r2SCAN and r2SCAN+rVV10 predicts that Ba<sub>2</sub>P<sub>2</sub>Se<sub>6</sub> [P2<sub>1</sub>/c] has a high-frequency dielectric constant of 5.68, an ε<sub>ion</sub> of 3.70, a RI of 2.38, a linear birefringence of 0.108, an optical reflectivity at photon energies below E<sub>g</sub> of 0.167 and an electronic polarizability volume of 41.7 Å³ per formula unit.
r2SCAN gives Pr22ThOs7Tl4 [Cmc21] a formation energy of -0.22 eV per atom.
r2SCAN gives a (0 0 1)-oriented surface of Zr<sub>2</sub>LiN<sub>3</sub> [Cmcm] a surface IP of 4.60 eV.
MACE-MPA-0 (machine-learned potential) gives the (110) surface of Fe4CoSi [P4/mmm] (7.9 Å film) a surface formation energy of 2.22 J/m2.
r2SCAN+rVV10 gives Ac<sub>2</sub>SiI<sub>2</sub> [R-3m] a vibrational free energy at 50 K of 17 meV/atom, a vibrational free energy at 100 K of 9 meV/atom, a vibrational free energy at 200 K of -23 meV/atom, a vibrational free energy at 298 K of -66 meV/atom, a vibrational free energy at 600 K of -242 meV/atom and a vibrational free energy at 1000 K of -537 meV/atom.
r2SCAN+rVV10 shifted to the HSE06 gap predicts that Ag<sub>2</sub>CO<sub>3</sub> [C2/c] has a calculated absorption onset energy minus bandgap of 1.26 eV, a photon energy at which the direct absorption coefficient reaches 10 μm⁻¹ of 4.62 eV, a 589 nm absorption coefficient due to k-conserving transitions of 0.00 per μm and a maximum theoretical PV efficiency for a 0.5-micrometer-thick absorber (direct absorption only) of 1.6 %.
r2SCAN gives PtRh<sub>2</sub>Ni [I-4m2] a Ni atomic magnetic moment μ(Ni) of 0.95 μB and a Pt atomic magnetic moment μ(Pt) of 0.16 μB.
r2SCAN+rVV10 gives BaGeSb [P-6m2] (remark: metallic, and in good metals electrons carry most of the heat) a Pugh ratio (K/G) of 3.74, a longitudinal speed of sound of 3.08 km/s, a transverse elastic wave velocity v<sub>t</sub> of 1.37 km/s, an average sound speed v<sub>avg</sub> of 1.54 km/s, a Debye temperature of 144 K and a minimum lattice thermal conductivity κ<sub>min</sub> of 0.32 W/m·K.
r2SCAN predicts that a Gd substitutional on Hf in amorphous O-Hf (33.3 at.% Hf, balance O) (site-averaged) (remark: the same calculation in HSE06 failed its lab check; a learned potential made the glass) has a trap level E<sub>t</sub> − E<sub>v</sub> (0/-) of 0.53 eV.
r2SCAN+rVV10 predicts that K (110) on top of scheelite-structured PbWO<sub>4</sub> (101) (remark: this method failed its lab check) has an ideal work of separation of 0.66 J/m2, an adhesion work (no more than twice the surface energy of the metal) of 0.26 J/m2 and an equilibrium wetting angle θ<sub>eq</sub> of 0 °.
HSE12s gives YCsS<sub>2</sub> [P6<sub>3</sub>/mmc] a calculated band gap E<sub>g</sub> of 3.12 eV.
LDA predicts that WCuSr<sub>2</sub>O<sub>6</sub> [C2/m] (remark: doubtful: the run may have ended in a false, metastable or unconverged electronic or spin state) has a net spin moment of 0.00 Bohr magnetons per atom.
PBEsol+D3 gives ordered In<sub>0.75</sub>Ga<sub>0.25</sub>Se<sub>0.5</sub>S<sub>0.5</sub> [R3m] a calculated direct band gap of 0.486 eV.
r2SCAN predicts that La2CoAl8 [P4/mmm] has a bulk modulus B<sub>0</sub> of 79 GPa.
r2SCAN gives the (112) surface of MoFe2B4 [Immm] (ending in B over FeB) a local moment on the iron atoms nearest the surface of 2.40 μB.
r2SCAN gives TbAsSe [Pnma] an rms vibrational amplitude of terbium along a single axis at T = 298 K of 0.076 angstrom, an rms vibrational amplitude of arsenic along a single axis at T = 298 K of 0.084 angstrom and an rms vibrational amplitude of selenium along a single axis at T = 298 K of 0.076 angstrom.
HSE06 predicts that holes in SmOF [R-3m] has a (S²σ/τ)_max at room temperature of 18 ×10¹⁰ W/(m K² s), a (S²σ/τ)_max at T = 600 K of 32 ×10¹⁰ W/(m K² s) and a (S²σ/τ)_max at T = 900 K of 38 ×10¹⁰ W/(m K² s).
r2SCAN+rVV10 predicts that LaSrPSe [R3m] has a conduction-band effective mass of 0.40 m0.
r2SCAN+U+rVV10 predicts that CrICl2 [C2/m] has a hull distance of 9 meV/atom, a density of 3.92 g cm⁻³ and a formation energy E<sub>f</sub> calculated with spin–orbit coupling (SOC) of -1.128 eV per atom. Measurements on CrICl2 (phase not stated) find a formation enthalpy of -100 kcal/mol (298 K).
r2SCAN predicts that Pb<sub>3</sub>Eu<sub>5</sub> [I4/mcm] has a density of 8.51 g cm⁻³. When it is measured, the density is 8.35 g/cm³ (W5Si3 type).
r2SCAN gives Na2CuMgF6 [P21/c] a hull distance of 20 meV/atom, a crystal binding energy relative to isolated atoms of 4.20 eV per atom and a density of 3.65 g cm⁻³.
r2SCAN+rVV10 predicts that V<sub>2</sub>O<sub>5</sub> (001) covered by Ta<sub>2</sub>GaC (0001) (remark: this method failed a lab check: work of separation) has an ideal work of separation of 4.00 J/m2.
PBEsol predicts that Nb<sub>2</sub>ZrC<sub>3</sub> [Immm] has a shear modulus μ of 204 GPa and a Young modulus of 496 GPa.
r2SCAN+rVV10 with HSE06 band edges predicts that a film of MoSe<sub>2</sub> (0001) on SrBi<sub>2</sub>Ta<sub>2</sub>O<sub>9</sub> (110) has a valence band offset of MoSe<sub>2</sub> with respect to SrBi<sub>2</sub>Ta<sub>2</sub>O<sub>9</sub> of 1.98 eV and a conduction band offset of MoSe<sub>2</sub> with respect to SrBi<sub>2</sub>Ta<sub>2</sub>O<sub>9</sub> of -0.36 eV.
HSE06 gives TiCr<sub>2</sub>MnO<sub>6</sub> [R3] a calculated minimum direct band gap of 3.27 eV.
r2SCAN+rVV10 predicts that V2O5 [C2/m] has a bandgap pressure coefficient α<sub>P</sub> of -75.5 meV/GPa, a calculated band gap volume deformation potential of 3.60 eV, a calculated slope of the minimum direct gap vs. ln(V/V<sub>0</sub>) of 2.04 eV and a hydrostatic bulk modulus of 47.7 GPa. When V2O5 (Pmmn) is measured, the bulk modulus is 50 GPa.
r2SCAN predicts that GdS<sub>2</sub> [P2<sub>1</sub>/c] (T = 600 K) has a cubic force at classical thermal amplitudes (% of harmonic) of 22, a % of heat-carrying phonon scattering from 4ph processes of 10 and an off-diagonal contribution to lattice thermal conductivity in percent of 15.
r2SCAN+rVV10 predicts that HfMnCu<sub>2</sub>S<sub>4</sub> [I-42m] ((010)-plane biaxial strain: +2%) has a net spin moment of 0.00 Bohr magnetons per atom.
r2SCAN+rVV10 predicts that NbS<sub>3</sub>-I [P-1] has a m<sub>h</sub>* (32° from b*) of 1.4 m0, an effective hole mass along a direction tilted 32° from the normal to the a–b plane of 1.6 m0 and a valence-band hole effective mass at an angle of 2° to a of 10 m0.
PET-OMat-S (machine-learned potential) predicts that NiFe<sub>2</sub>Mn [P4/mmm] has a formation energy of 0.02 eV per atom.
r2SCAN gives MoMgO<sub>4</sub> [Cmcm] an electron density-of-states effective mass of 12 m0, a conduction-band effective DOS at room temperature of 1e+21 per cm³, a splitting between the lowest and second-lowest conduction bands of 0.00 eV, a hole effective mass m<sub>h</sub>* of 1.5 m0, a hole density-of-states effective mass of 1.7 m0 and an effective DOS N<sub>v</sub> (T = 300 K) of 5.7e+19 per cm³.
derived from AMSET without the carriers' screening of phonons (r2SCAN's bands fitted to HSE06's, with spin-orbit coupling), and from the phonons' Boltzmann equation (r2SCAN) predicts that CuBS<sub>2</sub> [I-42d] has a p-type zT_max at 600 K with κ<sub>lat</sub> extrapolated from 300 K of 0.312.